DFT results

Crystal  Symmetry  System  Theory  Result
Ir24 Ni11 Sb1(100)  Pmmm  -  DFT (r2SCAN)  surface energy σ 2.4 J/m^2
YIrZn  Pnma  -  DFT (r2SCAN)  N(E$_F$) 0.47 per eV per atom
Ba1 Ga12 O19  P6$_3$mc  -  DFT (r2SCAN)  optical permittivity ε$_{opt}$ 3.94; ε$_{ionic}$ 9.39; refractive index n 1.98; n$_{max}$ − n$_{min}$ 0.022; reflectivity below the band gap 0.109; optical polarizability 39.7 Å³ per formula unit
Zr0.63Te0.37Se2  P-3m1  random alloy  r2SCAN+rVV10  alloy mixing energy E$_{mix}$ 12.4 meV per atom; alloy interaction parameter 0.159 eV per shared site; ρ$_{calc}$ 5.48 g/cm³; deviation from Vegard's law, (V − V$_{Vegard}$)/V$_{Vegard}$ 1.0 %
Al2 Cu1 Ni3 Ti2  P3m1  -  DFT (r2SCAN)  average Bader volume of Ti 10.2 Å³; average Bader volume of Ni 18.1 Å³; average Bader volume of Cu 16.9 Å³; average Bader volume of Al 7.2 Å³
As3 Ba2 Cu6  P$\bar{6}$2m  -  DFT (r2SCAN)  N(E$_F$) 0.16 per eV per atom
Hf1 In1 Ru2  P4/mmm  -  DFT (r2SCAN)  magnitude of the Hf quadrupole coupling constant 297 MHz; frequency of the uppermost Hf NQR line 63.7 MHz; EFG tensor eigenvalue V$_{zz}$ for In 4.94 ×10²¹ V/m²; η$_Q$(In) 0.00; magnitude of the In quadrupole coupling constant 92.3 MHz; frequency of the uppermost In NQR line 15.4 MHz
ordered Sr$_{0.5}$Ca$_{0.5}$Zn$_2$  Imm2  -  DFT (r2SCAN)  theoretical bandgap 0.0 eV
Ca2EuBi2  P-3m1  -  r2SCAN+rVV10 shifted to the HSE06 gap  refractive index in the long-wavelength limit 2.90; optical permittivity ε$_{opt}$ 8.39; 589 nm refractive index 2.91; long-wavelength birefringence 0.009; birefringence at a wavelength of 589 nm 0.330; direct absorption edge (α = 1 μm⁻¹) 1.30 eV
brownmillerite Ca$_2$Fe$_2$O$_5$  -  at 300 kelvin  r2SCAN+U  phonon frequency below which 50% of the heat is carried 59 cm^-1; phonon frequency below which 90% of the heat is carried 246 cm^-1
Fe9Rh7  Pm-3m  -  DFT (r2SCAN)  saturation magnetization 1.98 T; spin polarisation at the Fermi level -73 %
Cr1 Cs1 O8 P2  C2/m  -  r2SCAN+U  N(E$_F$) 0.20 per eV per atom
cubic perovskite SrFeO$_3$  -  -  r2SCAN+U  optical dielectric constant (real part, 633 nm) 4.1; imaginary permittivity ε″ at 633 nm 4.2
cubic Si (111) on a tetragonal MgGeP$_2$ (110) substrate  -  -  r2SCAN+rVV10  work of separation W$_{sep}$ 1.89 J/m^2; smallest cross-interface atomic separation 2.24 Å; dipole-induced potential shift at the interface 0.382 eV
Cs3KAu2P2  Pm  -  optB88-vdW  m$_h$* (harmonic average over directions) 1.369 m0
Cr4 Cu1 Mn1 Se8  F$\bar{4}$3m  -  DFT (r2SCAN)  avg. on-site spring constant k of Cu 69 N/m; avg. on-site spring constant k of Mn 120 N/m; avg. on-site spring constant k of Cr 150 N/m; avg. on-site spring constant k of Se 127 N/m